Computed values

Q: What does DFT-PBE give for Pd [Fm-3m]?
A: The volume of the unit cell is 61.37 Å³, the number of atoms in the cell is 4 and the volume per atom is 15.34 Å³.

Q: What does DFT-PBEsol give for AlInPSb [Pm, no. 6]?
A: The unit cell volume is 214.9 Å³, the number of atoms in the cell is 8 and the volume per atom is 26.86 Å³.

Task: estimate the DFT-PBE result for Cr2Pt5Al [Cmmm, no. 65].
Answer: unit cell volume (16 atoms) 239.2 Å³

Q: What does DFT-r2SCAN give for FeCoPd2Ni5 [Cm, no. 8]?
A: The unit cell volume is 212.1 Å³ and the number of atoms in the cell is 18.

Q: What does DFT-r2SCAN give for Li2Cu2Al [R-3m]?
A: The unit cell volume (hexagonal axes) is 193.5 Å³ and the number of formula units Z is 3.

Q: What does r2SCAN+rVV10 give for AsTe2 [P21/c]?
A: The cell volume V is 750.0 Å³ and the number of atoms in the cell is 24.

Q: What does PET-OMat-S (machine-learned potential) give for SrCuPtGa2 [I-4m2, no. 119]?
A: The unit cell volume (10 atoms) is 201.7 Å³ and the volume per atom is 20.17 Å³.

Task: estimate the r2SCAN+SOC result for HfRhZn2 [Cmm2].
Answer: cell volume V (Z = 2) 125.9 Å³

Task: estimate the DFT-r2SCAN result for B2 TiAu.
Answer: unit cell volume (2 atoms) 34.59 Å³

Task: estimate the r2SCAN-L result for Mg3S2Te [Immm, no. 71].
Answer: unit cell volume 242.2 Å³ and number of atoms in the cell 12

Q: What does r2SCAN+rVV10 give for RhSbTeO6 [P-1]?
A: The conventional cell volume (36 atoms) is 437.8 Å³.

Task: estimate the DFT-r2SCAN result for MgZn2S3 [Cmc21, no. 36].
Answer: cell volume (24 atoms) 494.4 Å³ and volume per atom 20.60 Å³

Task: estimate the DFT-r2SCAN result for ScSiGeNbO8 [I-4m2, no. 119].
Answer: cell volume V (Z = 2) 260.3 Å³ and volume per atom 10.85 Å³

Q: What does DFT-r2SCAN give for Rb2NaHgF6 [I4/m]?
A: The cell volume (Z = 2) is 337.6 Å³ and the volume per atom is 16.88 Å³.

Task: estimate the DFT-r2SCAN result for ReAlSi [P4/mmm, no. 123].
Answer: cell volume 80.82 Å³ and number of atoms in the cell 6

Q: What does MACE-MPA-0 (machine-learned potential) give for H2CdGeO4 [Pm, no. 6]?
A: The unit cell volume (Z = 1) is 75.52 Å³ and the volume per atom is 9.441 Å³.